Calculated properties

Ca2Y4NiGaGe4 (P21/m, #11), (001)-oriented surface; RPBE; RPBE molecular adsorption energy of N2: -1.73 eV
U2SbTe (R-3m, #166), (10-14)-oriented surface; RPBE; RPBE molecular adsorption energy of N2: -0.37 eV
Fe8Ga (C2/m, #12), (010)-oriented surface; RPBE; RPBE molecular adsorption energy of N2: -0.48 eV